a film of Fm-3m Rh (111) on P6_3/mmc Zr (0001) was studied in r2SCAN+rVV10, where its interfacial work of separation equals 5.60 J m⁻², its minimum atom–atom distance between film and substrate equals 2.42 Å and its V_CPD equals 0.83 eV.

Within r2SCAN+rVV10, a film of P6_3/mmc Ti2GaC (10-10) on Im-3m W (110), fit 2 is found to have an interfacial work of separation of 3.33 J m⁻², a minimum atom–atom distance between film and substrate of 2.37 Å and a V_CPD of -1.04 eV.

Within r2SCAN+rVV10, a film of Pm-3m TaIr3 (110) on Pm-3m TmIn3 (110) is found to have an interfacial work of separation of 3.83 J m⁻², a minimum atom–atom distance between film and substrate of 2.65 Å and a V_CPD of 0.98 eV.

a film of P4_32_12 ZnP2 (001) on P4_2/nmc HfO2 (001) was studied in r2SCAN+rVV10, where its interfacial work of separation equals 0.91 J m⁻², its minimum atom–atom distance between film and substrate equals 2.05 Å and its potential step due to the interface dipole equals -0.46 eV.

Within r2SCAN+rVV10, a film of Pnma GeSe (001) on I4_1/a AgTcO4 (001) is found to have an interfacial work of separation of 0.379 J m⁻², a minimum atom–atom distance between film and substrate of 1.89 Å and a potential step due to the interface dipole of -0.853 eV.

a film of I-42d ZnGeAs2 (101) on P6_3/mmc WS2 (0001) was studied in r2SCAN+rVV10, where its interfacial work of separation equals 0.21 J m⁻², its minimum atom–atom distance between film and substrate equals 2.98 Å and its potential step due to the interface dipole equals 0.03 eV.

Within r2SCAN+rVV10, a film of Fddd TiGe2 (010) on Im-3m Ta (110) is found to have an interfacial work of separation of 3.59 J m⁻², a minimum atom–atom distance between film and substrate of 2.54 Å and a V_CPD of -0.230 eV.

a film of F-43m ZnTe (111)A on P-3m1 Ag2BaS2 (0001), fit 2 was studied in r2SCAN+rVV10, where its interfacial work of separation equals 0.771 J m⁻², its minimum atom–atom distance between film and substrate equals 2.38 Å and its potential step due to the interface dipole equals 0.351 eV.

a film of I4/mmm TiAl3 (101) on I4/mcm Zr2Si (211) was studied in r2SCAN+rVV10, where its interfacial work of separation equals 3.31 J m⁻² and its minimum atom–atom distance between film and substrate equals 2.39 Å.

Within r2SCAN+rVV10, a film of Cmcm DyCl3 (001) on Cmcm MgTi2O5 (023) is found to have an interfacial work of separation of 0.455 J m⁻², a minimum atom–atom distance between film and substrate of 2.36 Å and a potential step due to the interface dipole of 1.16 eV.

a film of Fd-3m La2Zr2O7 (110) on Fd-3m Ca2Ta2O7 (110) was studied in r2SCAN+rVV10, where its interfacial work of separation equals 3.10 J m⁻², its minimum atom–atom distance between film and substrate equals 1.96 Å and its potential step due to the interface dipole equals -1.04 eV.

Within r2SCAN+rVV10, a film of Fm-3m CaF2 (111) on R-3m TlErS2 (0001) is found to have an interfacial work of separation of 0.199 J m⁻², a minimum atom–atom distance between film and substrate of 3.20 Å and a potential step due to the interface dipole of -0.0550 eV.

a film of R-3m KDyS2 (0001) on Pmn2_1 Ag3PSe4 (010) was studied in r2SCAN+rVV10, where its interfacial work of separation equals 0.352 J m⁻², its minimum atom–atom distance between film and substrate equals 3.40 Å and its potential step due to the interface dipole equals -2.41 eV.

a film of Fm-3m TaC (100) on Fm-3m MgO (100) was studied in r2SCAN+rVV10 (remark: this method failed a lab check: work of separation), where its interfacial work of separation equals 0.561 J m⁻².

a film of P6_3mc CdSe (10-10) on Fm-3m Xe (100), fit 3 was studied in r2SCAN+rVV10, where its interfacial work of separation equals 0.148 J m⁻², its minimum atom–atom distance between film and substrate equals 3.99 Å and its potential step due to the interface dipole equals 0.181 eV.

Cmcm DyCl3(001) on Pnma YScO3(001) was studied in r2SCAN+rVV10, where its interfacial work of separation equals 1.04 J m⁻², its minimum atom–atom distance between film and substrate equals 2.22 Å and its potential step due to the interface dipole equals 2.30 eV.